DFT results

compound, space group, method, remark, result
MoCoNi2, Cmcm, EAM (force field), doubtful: it relaxed to a cell whose proportions differ from the given one's by over 8%, volume of the unit cell 194.0 Å³; number of formula units Z 4
K6Cd3O, C2/m, HSE03, -, conventional cell volume (20 atoms) 811.5 Å³
EuO, R3m, MACE-MPA-0 (machine-learned potential), not the ground state, "conventional cell volume (hexagonal axes, 6 atoms) 123.9 Å³; volume per atom 20.65 Å³"
Ta3MoC4, Pm-3m, r²SCAN, -, conventional cell volume 87.44 Å³; number of formula units Z 1; volume per atom 10.93 Å³
Pt3Cu4Sn, C2/m, PET-OMat-S (machine-learned potential), -, unit cell volume (16 atoms) 231.9 Å³
Ga3AlN4, P-43m, GGA-PBE, -, volume of the conventional unit cell (8 atoms) 91.82 Å³
Fe4ZnGa3Al4, Imm2, r²SCAN, -, cell volume (Z = 2) 299.6 Å³; volume per atom 12.49 Å³
BaCaZrTiO6, F-43m, rigid-ion Morse (force field), -, unit cell volume 528.2 Å³; number of formula units Z 4
B1 CaTe, -, GGA-PBEsol, -, unit cell volume (8 atoms) 250.0 Å³; volume per atom 31.24 Å³
γ-CsPbI3, Pnma, LAK, -, unit cell volume (20 atoms) 1001 Å³; volume per atom 50.07 Å³
Sc2Mo4Zn3C3, C2/c, r²SCAN, -, conventional cell volume (Z = 4) 668.2 Å³
InBN2, R3m, AM05, -, "unit cell volume (hexagonal axes, Z = 3) 126.6 Å³"
Pb3SiCl2, C2/m, HISS, -, unit cell volume (Z = 2) 364.0 Å³
Ta5Rh4Pt, P4/mmm, MACE-MPA-0 (machine-learned potential), -, unit cell volume 160.5 Å³; number of atoms in the cell 10
ZnSiN2, P3m1, AM05, -, cell volume V (Z = 1) 41.86 Å³; volume per atom 10.47 Å³
NiAg, P4/mmm, r²SCAN, -, unit cell volume 27.58 Å³; number of formula units Z 1
SnHf2O6, C222, GGA-PBEsol, -, unit cell volume (Z = 2) 433.2 Å³
RbBaSrO6Cl, R3m, GGA-PBEsol, -, "unit cell volume (hexagonal axes, Z = 3) 474.4 Å³"
SrPbF4, P4/nmm, r²SCAN+D3(BJ), -, cell volume 190.8 Å³; number of formula units Z 2; volume per atom 15.90 Å³
Li2Zr2P3, R-3m, r²SCAN, -, unit cell volume (hexagonal axes) 364.6 Å³; number of formula units Z 3
Rb2HgI2Cl2, P21/m, r²SCAN+rVV10, -, cell volume V 506.7 Å³; number of formula units Z 2
Hf5TaC4, P3m1, GGA-PBE, -, cell volume V 149.7 Å³; number of atoms in the cell 10; volume per atom 14.96 Å³
BaRu2Ga5, Immm, GGA-PBEsol, -, cell volume V (Z = 2) 307.9 Å³
CaAl2S4, I-4, HSEsol, -, unit-cell volume 313.0 Å³; number of formula units Z 2